formula, symmetry, system, method, remark, result
tetragonal VNi₃(001) on orthorhombic zinc monoantimonide (100), -, -, r2SCAN+rVV10, this method failed a lab check: work of separation, work of separation 2.88 J m⁻²
BiMgTeO6, P-31c, -, r2SCAN + spin-orbit coupling, "The undoped crystal's own electrons and holes change the coefficient by 10 μV/K or more up to 10²¹ per cm³ at 300 K, up to 10²¹ at 600 K and up to 10²¹ at 900 K, and the second set's often at heavier doping and lower temperature too. Those values hang on the overlap, and on giving electrons and holes the same relaxation time. r2SCAN can close a real gap. HSE06 gives these bands no gap", intrinsic Seebeck coefficient at room temperature 3 μV/K; intrinsic Seebeck coefficient at 600 K 6 μV/K; intrinsic Seebeck coefficient at 900 K 11 μV/K
titanium selenide Ti₂Se₃, No. 167, -0.5% biaxial strain in the (0001) plane, GFN1-xTB (tight binding), -, frequency of the lowest Γ-point optical mode (negative values denote imaginary frequencies) 92.23 cm-1
amorphous O₆₆.₆₇Ti₃₃.₃₃, -, "N in an interstitial position, mean over sites, Fermi level at the valence band's top, against N2 molecules", r2SCAN meta-GGA, the same calculation in HSE06 failed its lab check; a learned potential made the glass, "ΔHf of the defect, charge state +1 1.76 eV; ΔHf of the defect, charge state 0 3.30 eV; ΔHf of the defect, charge state -1 5.37 eV; ΔHf of the defect, charge state -2 8.27 eV; ΔHf of the defect, charge state -3 10.00 eV"
YV₂Fe₁₀ intermetallic, No. 71, -, r2SCAN meta-GGA, -, electric field gradient Vzz at Y 2.49 ×10²¹ V/m²; Y quadrupolar asymmetry parameter ηQ 0.15; electric field gradient Vzz at V 3.25 ×10²¹ V/m²; V quadrupolar asymmetry parameter ηQ 0.95; modulus of the vanadium nuclear quadrupole coupling e²Qq/h 4.09 MHz; highest nuclear quadrupole resonance frequency of vanadium 0.792 MHz
Sc₄Hf₂C₃S₃, No. 15, -, r2SCAN meta-GGA, -, Fermi-level density of states g(EF) in the presence of SOC 0.28 per eV per atom; atomisation energy per atom including spin-orbit effects 6.53 eV per atom
SrMgPdGa₂ intermetallic, No. 44, -, r2SCAN meta-GGA, -, DOS at EF 0.51 per eV per atom
rubidium bismuth neptunium telluride Rb₄BiNp₃Te₈, No. 166, -, r2SCAN+rVV10, -, first-neighbor distance r(Bi–Te) 3.18 Å; first-neighbor distance r(Np–Te) 3.18 Å; first-neighbor distance r(Rb–Te) 3.63 Å